{"compound": "Y6PtIn2", "space_group": "P-62m, No. 189", "method": "r²SCAN", "resistivity times mean free path along worst axis [×10⁻¹⁶ Ω m²]": 69.4, "spin polarisation of current [%]": 10}
{"compound": "TaCoNi6", "space_group": "P4/mmm, No. 123", "method": "r²SCAN", "resistivity times mean free path along worst axis [×10⁻¹⁶ Ω m²]": 20.6}
{"compound": "La5IrS4", "space_group": "I4/m", "method": "r2SCAN+rVV10", "resistivity times mean free path along worst axis [×10⁻¹⁶ Ω m²]": 28.8}
{"compound": "ordered AgSe0.5S0.5", "space_group": "Cm, No. 8", "method": "r²SCAN", "resistivity times mean free path along worst axis [×10⁻¹⁶ Ω m²]": 52.6}